{"compound": "TiZrCrMo3", "space_group": "R3m", "method": "r2SCAN+rVV10", "cell volume (hexagonal axes) [Å³]": 298.2, "number of atoms in the cell": 18}
{"compound": "Au4Pb4Bi3Sb", "space_group": "P-43m", "method": "PET-OMAD-S (machine-learned potential)", "unit-cell volume [Å³]": 332.2, "number of formula units Z": 1, "volume per atom [Å³]": 27.68}
{"compound": "CPNBr2", "space_group": "P21", "method": "r2SCAN+D4", "volume of the unit cell (10 atoms) [Å³]": 259.2}
{"compound": "NaMnF3", "space_group": "Pnma", "method": "rVV10", "cell volume V [Å³]": 256.0, "number of formula units Z": 4}